When SrIn$_2$SnO$_6$ (space group #148) is calculated with r²SCAN, the unit-cell volume (hexagonal axes) is 467.1 Å³ and the number of atoms in the cell is 30.